Crystal	Space group	Method	Excess of the smallest direct bandgap over the fundamental bandgap at the DD-r2SCANH level [eV]
BaBiCl5	C2/c	DD-r2SCANH with spin-orbit coupling	0.00
Si6B7P7H36	P2	DD-r2SCANH	0.00